Task: estimate the r2SCAN result for BiInO2 (P63/mmc).
Answer: unit cell volume 134.4 Å³ and number of formula units Z 2

Task: estimate the r2SCAN result for B2CoGdIr2 (Cmmm).
Answer: unit cell volume (12 atoms) 150.4 Å³ and volume per atom 12.53 Å³

Q: What does r2SCAN give for N4Pa3Te (R-3m)?
A: The conventional cell volume (hexagonal axes, Z = 3) is 416.6 Å³ and the volume per atom is 17.36 Å³.

Task: estimate the r2SCAN result for B2CeRu3 (P6/mmm).
Answer: unit cell volume (Z = 1) 78.84 Å³

Task: estimate the r2SCAN result for Fe3Mn3Ni2Zr4 (P63/mmc).
Answer: unit cell volume (Z = 2) 365.0 Å³

Q: What does vdW-DF-cx give for columbite nickel niobate?
A: The unit cell volume is 395.3 Å³ and the number of atoms in the cell is 36.

Task: estimate the PBEsol result for Au4InSb (R3).
Answer: cell volume V (hexagonal axes) 354.5 Å³, number of atoms in the cell 18 and volume per atom 19.69 Å³

Task: estimate the r2SCAN result for AsO7Sc3 (R3m).
Answer: unit cell volume (hexagonal axes, Z = 3) 448.5 Å³

Task: estimate the MACE-MPA-0 (machine-learned potential) result for Au4GePd4 (I4/mmm).
Answer: unit-cell volume (18 atoms) 300.1 Å³

Task: estimate the r2SCAN result for CoLa2O12PbSrTe2 (R3).
Answer: volume of the unit cell (hexagonal axes) 753.2 Å³ and number of formula units Z 3

Q: What does PET-OMAD-S (machine-learned potential) give for CsN2 (I4/mmm)?
A: The unit cell volume is 152.3 Å³ and the number of formula units Z is 2.

Task: estimate the optB88-vdW result for alpha-aluminum oxide (R-3c).
Answer: unit cell volume (hexagonal axes, 30 atoms) 265.4 Å³

Task: estimate the rev-vdW-DF2 result for SiS2 (C2/c).
Answer: volume of the unit cell 288.7 Å³ and number of formula units Z 4

Q: What does PBE give for O6PbSrZr2 (P4mm)?
A: The volume of the conventional unit cell is 148.0 Å³ and the number of formula units Z is 1.

Task: estimate the r2SCAN+rVV10 result for Bi2InNaSe4 (R-3m).
Answer: unit cell volume (hexagonal axes, 24 atoms) 657.4 Å³ and volume per atom 27.39 Å³

Task: estimate the HSE06+D3 result for iridarsenite (iridium diarsenide) (P21/c).
Answer: unit cell volume (12 atoms) 201.1 Å³

Q: What does r2SCAN+U give for BFeMnO4 (Pnma)?
A: The cell volume V is 285.0 Å³, the number of atoms in the cell is 28 and the volume per atom is 10.18 Å³.

Q: What does r2SCAN+D3(BJ)-ATM give for Cu2Na2Te4Zr (C2/m)?
A: The cell volume V is 453.9 Å³, the number of formula units Z is 2 and the volume per atom is 25.22 Å³.

Q: What does PBE+U give for Li2MnS2O8 (P21/c)?
A: The unit cell volume is 328.4 Å³ and the number of atoms in the cell is 26.

Task: estimate the r2SCAN result for B1 magnesium oxide.
Answer: unit-cell volume 73.84 Å³ and number of atoms in the cell 8

Task: estimate the r2SCAN+rVV10 result for As2BaP (C2).
Answer: unit-cell volume 429.0 Å³ and number of formula units Z 4

Task: estimate the PBEsol result for calcium bromide (CaBr2) (Fm-3m).
Answer: conventional cell volume 349.9 Å³, number of formula units Z 4 and volume per atom 29.16 Å³

Q: What does PBEsol give for rock-salt zirconium nitride (Fm-3m)?
A: The unit cell volume (8 atoms) is 94.43 Å³.

Task: estimate the PBE result for C2Ge2Si3Sn (Cm).
Answer: unit-cell volume 273.6 Å³, number of formula units Z 2 and volume per atom 17.10 Å³

Q: What does PBEsol give for AgAuMg2O4 (Cmmm)?
A: The unit cell volume (Z = 2) is 188.2 Å³.

Q: What does r2SCAN give for Cd2Mg3Se5 (I-4m2)?
A: The conventional cell volume is 545.8 Å³ and the number of formula units Z is 2.

Task: estimate the LDA result for Co3NiRu4 (Im-3m).
Answer: volume of the unit cell (Z = 2) 186.6 Å³

Task: estimate the PBEsol result for CNTa4 (P-3m1).
Answer: volume of the unit cell 80.38 Å³ and number of atoms in the cell 6

Task: estimate the r2SCAN+D3(BJ)-ATM result for AlGeV (P4/nmm).
Answer: volume of the conventional unit cell (Z = 2) 91.07 Å³

Task: estimate the PBEsol result for Ge2N8SiSnZn4 (P1).
Answer: unit-cell volume 184.6 Å³, number of atoms in the cell 16 and volume per atom 11.54 Å³

Q: What does r2SCAN+D3(BJ)-ATM give for AcBLi2S2Se2 (Fmm2)?
A: The volume of the unit cell (Z = 4) is 642.5 Å³ and the volume per atom is 20.08 Å³.

Task: estimate the PET-MAD-S 1.6 (machine-learned potential) result for Cd3HgS4 (R3m).
Answer: unit cell volume (hexagonal axes, 24 atoms) 613.6 Å³